Crystal; Symmetry; System; Theory; Remark; Result
TbRhSi3; No. 107; free holes; r2SCAN+SOC; The undoped crystal's own electrons and holes change the coefficient by 10 μV/K or more up to 10²¹ per cm³ at 300 K, up to 10²¹ at 600 K and up to 10²¹ at 900 K, and the second set's often at heavier doping and lower temperature too. Those values hang on the overlap, and on giving electrons and holes the same relaxation time. In the DFT code and without spin-orbit coupling, HSE06 gives these bands no gap; "Seebeck coefficient at 300 K (doping 1e+18 per cm³) 3 μV/K; Seebeck coefficient at 300 K (doping 1e+19 per cm³) 3 μV/K; Seebeck coefficient at 300 K (doping 1e+20 per cm³) 3 μV/K; Seebeck coefficient at 300 K (doping 1e+21 per cm³) 2 μV/K"
Ag3AsO4; No. 15; n-type conduction; HSE06+SOC; -; "Seebeck coefficient at 300 K (doping 1e+18 per cm³) -396 μV/K; Seebeck coefficient at 300 K (doping 1e+19 per cm³) -205 μV/K; Seebeck coefficient at 300 K (doping 1e+20 per cm³) -64 μV/K"
CaAuP; No. 194; n-type conduction; r2SCAN+SOC; The undoped crystal's own electrons and holes change the coefficient by 10 μV/K or more up to 10²⁰ per cm³ at 300 K, up to 10²¹ at 600 K and up to 10²¹ at 900 K, and the second set's often at heavier doping and lower temperature too. Those values hang on the overlap, and on giving electrons and holes the same relaxation time. r2SCAN can close a real gap; "Seebeck coefficient at 300 K (doping 1e+18 per cm³) -3 μV/K; Seebeck coefficient at 300 K (doping 1e+19 per cm³) -5 μV/K; Seebeck coefficient at 300 K (doping 1e+20 per cm³) -25 μV/K; Seebeck coefficient at 300 K (doping 1e+21 per cm³) -63 μV/K"
ZnTiN2; No. 122; n-type conduction; HSE06+SOC; -; "Seebeck coefficient at 300 K (doping 1e+18 per cm³) -443 μV/K; Seebeck coefficient at 300 K (doping 1e+19 per cm³) -250 μV/K; Seebeck coefficient at 300 K (doping 1e+20 per cm³) -89 μV/K; Seebeck coefficient at 300 K (doping 1e+21 per cm³) -21 μV/K"